DFT results

PbMg2SnO6 [R3, no. 146] by a calculation of effective masses (r2SCAN on HSE06's structure, without spin-orbit coupling) => effective hole mass mh* along the direction of smallest mass 2.60 m_e, mh* along the heaviest direction 4.02 m_e, energy separation between the highest and second-highest valence bands at the VBM k-point 0.19 eV, smallest vertical gap to the next band up among states near the conduction band edge 3.42 eV, minimum energy spacing between the highest and second-highest valence bands near the band edge 0.00 eV
Li2MnBr4 [Cmmm, no. 65] by r2SCAN+U => effective hole mass mh* along the direction of smallest mass 0.65 m_e, energy separation between the highest and second-highest valence bands at the VBM k-point 0.32 eV
Pb3Se2Br2 [R-3m, no. 166] by a calculation of effective masses (r2SCAN on HSE06+D3's structure, without spin-orbit coupling) => effective hole mass mh* along the direction of smallest mass 0.32 m_e, mh* along the heaviest direction 1.03 m_e, energy separation between the highest and second-highest valence bands at the VBM k-point 1.02 eV, smallest vertical gap to the next band up among states near the conduction band edge 1.05 eV, minimum energy spacing between the highest and second-highest valence bands near the band edge 0.72 eV
cubic perovskite BaSiO3 [Pm-3m] by a calculation of effective masses (r2SCAN on HSE06's structure, without spin-orbit coupling) => effective hole mass mh* along the direction of smallest mass 1.57 m_e, mh* along the heaviest direction 1.57 m_e, energy separation between the highest and second-highest valence bands at the VBM k-point 0.00 eV, smallest vertical gap to the next band up among states near the conduction band edge 3.75 eV, minimum energy spacing between the highest and second-highest valence bands near the band edge 0.00 eV
LiBaP [P6_3/mmc, no. 194] by a calculation of effective masses (r2SCAN on HSE06's structure, without spin-orbit coupling) => effective hole mass mh* along the direction of smallest mass 0.55 m_e, mh* along the heaviest direction 0.64 m_e, energy separation between the highest and second-highest valence bands at the VBM k-point 0.02 eV, smallest vertical gap to the next band up among states near the conduction band edge 0.26 eV, minimum energy spacing between the highest and second-highest valence bands near the band edge 0.00 eV, larger of the average electron and hole effective masses in r2SCAN 0.61 m_e